Computed values

Task: estimate the MS-B86bl result for HfZrN$_{2}$O (#107) (remark: doubtful).
Answer: hole mass (harmonic mean over directions) 0.590 m_e

Task: estimate the hybrid DFT (HSE06) result for Rb$_{2}$Pu$_{2}$TiSe$_{6}$ (#12).
Answer: calculated least direct gap 1.25 eV